Compound, Space group, System, Method, Remark, Result
Ca2InGaN2, P4mm, -, r2SCAN, -, formation energy per atom -0.78 eV atom⁻¹
Al0.74Ti0.13Ta0.07Zr0.06O1.66 glass, -, -, r2SCAN with HSE06's shift, a learned potential made the glass, theoretical Tauc optical gap 4.40 eV; refractive index at a wavelength of 633 nm 1.861
Sn5(BF4)F9, P21/c, Be on B's site, HSE06, -, transition level ε(+/−) measured from the VBM 1.68 eV; transition level ε(+/−) measured down from the CBM 3.24 eV
MgCdO2, Cm, T/K = 300, r2SCAN, -, "a-axis phonon thermal conductivity κ_ph 11 W/(m·K); lattice thermal conductivity along [010] 21 W/(m·K); κ_L,c 13 W/(m·K)"
Sr2AgGa, Amm2, -, r2SCAN, -, electrical resistivity at 300 K 42.5 uOhm cm
C2/c Pd5B2(100) on I-42d CuAlSe2(103), -, -, r2SCAN+rVV10, -, smallest cross-interface atomic separation 2.45 angstrom; interface dipole potential -1.32 eV
antiperovskite Ti3InN, -, -, r2SCAN, -, average QTAIM atomic volume of Ti 11.5 Å^3; average QTAIM atomic volume of In 27.0 Å^3; average QTAIM atomic volume of N 12.0 Å^3
CdAs, Pbca, -, r2SCAN, -, K_0 59 GPa
Y2MnIr3P4, P-4m2, -, r2SCAN, -, average Y Bader charge 1.79 e; average Mn Bader charge 0.73 e; average Ir Bader charge -0.84 e; average P Bader charge -0.45 e
TiTaSnC, P-6m2, -, r2SCAN, -, bare intraband plasma frequency ħω_p 4.85 eV; minimum unscreened plasma energy over polarizations 2.97 eV; lowest plasmon energy ħω_pl 18.71 eV; solar energy absorption of an opaque layer 43 %; visible light transmission (VLT) through a 10 nm film 30 %; width of the photon-energy range with hyperbolic dispersion 0.00 eV
LiNbO3-type magnesium titanate, -, n-type carriers, r2SCAN + spin-orbit coupling, -, largest ratio of power factor to scattering time at room temperature 36 ×10¹⁰ W/(m K² s); largest ratio of power factor to scattering time at 600 K 48 ×10¹⁰ W/(m K² s); largest ratio of power factor to scattering time at 900 K 48 ×10¹⁰ W/(m K² s)
Zr4HgC2Bi, P-6m2, -, PBEsol, -, R(589 nm) 51.64 %; RI at 589 nm 2.580; k at 589 nm 2.920; RI at 193 nm 1.757; k at 193 nm 2.311
SrMg2In3, P63/mmc, -, r2SCAN, -, R at λ = 450 nm 76 %; R at λ = 550 nm 77 %; R at λ = 633 nm 78 %; R at λ = 650 nm 78 %
HfSnO4, Cmmm, v_Sn defect, r2SCAN with HSE06 band edges, -, unpaired-spin count for q = +4 0.00; unpaired-spin count for q = +3 1; unpaired-spin count for q = +1 1; unpaired-spin count for q = 0 0.00; unpaired-spin count for q = -3 1
CdAl4As4S, R3m, -, r2SCAN, -, electron polaron coupling constant α 0.366; electron polaron binding energy 15 meV; electron polaron effective mass 0.37 mₑ; dimensionless Fröhlich hole–phonon coupling constant 0.533; E_b (hole polaron) 22 meV; polaronic hole mass 1.0 mₑ
BaMnAsO6, P312, T/K = 600, r2SCAN+U, -, 100 × F_cubic/F_harmonic at classical thermal displacements 24; percentage contribution of four-phonon processes to the scattering of heat-carrying phonons 10; 100 × κ_C/(κ_P + κ_C) 17